Calculated properties

According to r2SCAN+rVV10, monoclinic AgPd3Cl8 (silver palladium chloride) (space group C2/m) has a unit cell volume (24 atoms) of 558.7 Å³.
According to MACE-MPA-0+D3(BJ) (machine-learned potential), alpha-TiNBr has a unit cell volume (Z = 2) of 108.2 Å³.
According to LDA, cubic Mg-In compound Mg7In (space group Fm-3m) has a unit cell volume (32 atoms) of 691.0 Å³.
At the r2SCAN level, cuprite-type Ag2O shows a unit cell volume of 107.6 Å³ and a number of formula units Z of 2.
At the HSEsol+SOC level, rhombohedral Sc-Cd-Cu-Zn compound Sc4CdCu2Zn (space group R-3m) shows a unit cell volume (hexagonal axes) of 441.0 Å³ and a number of formula units Z of 3.
At the PET-OMAD-S (machine-learned potential) level, rhombohedral VNbC2 (vanadium niobium carbide) (space group R-3m) shows a unit cell volume (hexagonal axes) of 237.1 Å³, a number of atoms in the cell of 24 and a volume per atom of 9.879 Å³.
At the r2SCAN level, tetragonal Sr-Pt-Ga-Sn compound Sr2Pt3GaSn4 (space group P-4m2) shows a unit cell volume (10 atoms) of 234.8 Å³ and a volume per atom of 23.48 Å³.
According to r2SCAN, Cu2TiN2 (space group P-3m1) has a unit cell volume (5 atoms) of 50.57 Å³ and a volume per atom of 10.11 Å³.
According to r2SCAN, tetragonal RbCeSe4 (rubidium cerium selenide) (space group P4/nbm) has a unit cell volume (12 atoms) of 359.8 Å³.
At the r2SCAN level, rhombohedral GaAlN2 (gallium aluminum nitride) (space group R3m) shows a unit cell volume (hexagonal axes) of 133.0 Å³, a number of formula units Z of 3 and a volume per atom of 11.09 Å³.
According to TM, orthorhombic W-Au compound WAu3 (space group Pmmn) has a unit cell volume (8 atoms) of 132.9 Å³.
At the HSE06 level, orthorhombic Y4Se3S3 (space group Pmc21) shows a unit cell volume of 462.3 Å³ and a number of formula units Z of 2.